DFT results

Crystal  Space group  Method  Remark  Result
Ni$_4$Hf$_2$ScSi$_4$  Immm, #71  r²SCAN  -  mean Sc Bader volume 10.8 Å3; mean Hf Bader volume 12.7 Å3; mean Ni Bader volume 13.2 Å3; mean Si Bader volume 16.2 Å3
NbTaN  P31m, #157  HSE  -  calculated electronic band gap 0.00 eV
V$_2$PuHgO$_8$  C2/m, #12  r²SCAN  -  saturation magnetization 0.23 T
SrAlSbO5  C2/c  r2SCAN shifted to the HSE06 gap  -  photon energy hν at the 1 per micron onset of direct absorption 5.32 eV; calculated absorption edge offset above E$_g$ 0.60 eV; photon energy hν at the 10 per micron onset of direct absorption 5.91 eV; direct contribution to the absorption coefficient at 589 nm 0.00 per μm; photovoltaic efficiency limit of a 0.5 μm film from direct optical transitions 0.0 %
NpRa$_2$S$_6$  P4$_2$/nmc, #137  r2SCAN+rVV10  -  occupation n_6d per Np atom 2.4; occupation n_5f per Np atom 4.0; centroid of the occupied Np 5f PDOS (E$_{VBM}$ = 0) -0.86 eV; occupation n_3p per S atom 4.7; centroid of the occupied S 3p PDOS (E$_{VBM}$ = 0) -2.54 eV
SnPdSe$_2$  Pmn2$_1$, #31  r²SCAN  -  interband ε$_2$ at 0.5 eV 14; interband ε$_2$ at 0.75 eV 17; interband ε$_2$ at 1 eV 29; interband ε$_2$ at 1.25 eV 28; interband ε$_2$ at 1.5 eV 19; interband ε$_2$ at 2 eV 19
LaMn$_2$CmO$_6$  Pmc2$_1$, #26  r2SCAN+U  -  Cm 6d orbital occupancy per atom 1.2; occupied Cm 6d band center relative to the VBM -4.27 eV; Cm 5f orbital occupancy per atom 7.1; occupied Cm 5f band center relative to the VBM -1.88 eV; occupation n_2p per O atom 4.9; centroid of the occupied O 2p PDOS (E$_{VBM}$ = 0) -3.73 eV
glassy SnInGaO$_x$ (Sn:In:Ga = 71:20:9)  -  r2SCAN+rVV10  a learned potential made the glass  constant-volume specific heat (harmonic approximation, 500 K) 0.444 J/(g K); constant-volume specific heat (harmonic approximation, 600 K) 0.459 J/(g K)